Computed values

When rhombohedral potassium iodate in R3c, No. 161 is calculated with DFT-r2SCAN, the unit cell volume (hexagonal axes) is 533.4 Å³, the number of formula units Z is 6 and the volume per atom is 17.78 Å³.
We ran EAM (force field) on trigonal Ni₂CuAl₂ intermetallic in P3m1, No. 156 and found that its unit cell volume is 149.5 Å³ and its number of atoms in the cell is 10.
When orthorhombic Ge₇Hf₆Se₇ in Cmc2₁, No. 36 is calculated with r2SCAN+rVV10, the unit cell volume (80 atoms) is 1508 Å³ and the volume per atom is 18.85 Å³.
We ran DFT-r2SCAN on SrCu9Ga4 in I4/mcm and found that its unit cell volume is 804.7 Å³, its number of formula units Z is 4 and its volume per atom is 14.37 Å³.
We ran DFT-r2SCAN on orthorhombic potassium silver aluminum antimonide K₂AgAlSb₂ in Ibam, No. 72 and found that its unit cell volume is 716.6 Å³ and its number of atoms in the cell is 24.
We ran DFT-r2SCAN on trigonal VRu₃ intermetallic in P3̄m1, No. 164 and found that its unit cell volume (8 atoms) is 108.6 Å³.
We ran DFT-PBEsol on tetragonal I₆LiNa₂Sb in P4/m, No. 83 and found that its unit cell volume is 372.3 Å³ and its number of formula units Z is 1.
We ran DFT-r2SCAN on tetragonal platinum silicide Pt₃Si in I4/mcm, No. 140 and found that its unit cell volume (Z = 4) is 235.7 Å³.
When rhombohedral indium rhodium fluoride InRhF₆ in R3̄, No. 148 is calculated with DFT-r2SCAN, the unit cell volume (hexagonal axes) is 313.4 Å³ and the number of formula units Z is 3.
We ran DFT-r2SCAN on NaGaO2 in I-42d and found that its unit cell volume is 205.9 Å³ and its number of atoms in the cell is 16.
When chalcopyrite ZnSnP2 in I-42d is calculated with DFT-PBE, the unit cell volume (Z = 4) is 371.8 Å³.
When rhombohedral BiFeO3 in R3c is calculated with MACE-MPA-0 (machine-learned potential) (remark: not the ground state), the unit cell volume (hexagonal axes) is 393.9 Å³, the number of formula units Z is 6 and the volume per atom is 13.13 Å³.
We ran SCAN+rVV10 on ZrNb3C4 in Pm-3m and found that its unit cell volume is 92.41 Å³ and its number of formula units Z is 1.
We ran DFT-PBE on monoclinic ordered Ge₁.₅Sn₁.₅N₄ in Pm, No. 6 and found that its unit cell volume is 207.7 Å³ and its number of atoms in the cell is 14.
When BaAgAs in P-6m2 is calculated with DFT-HSE06, the unit cell volume (Z = 1) is 84.24 Å³.
We ran r2SCAN+U on Co2FeSbO6 in Pna21 and found that its unit cell volume is 447.2 Å³ and its number of atoms in the cell is 40.